DFT results

According to MS-PBEl, MnFePtCo in Imm2, No. 44 has a total magnetic moment of 0.00 μB per formula unit.
According to DFT (PBE), ErRh2Ge2 in I4/mmm, No. 139 (remark: 4f moments left out) has a total magnetic moment of 0.00 μB per formula unit.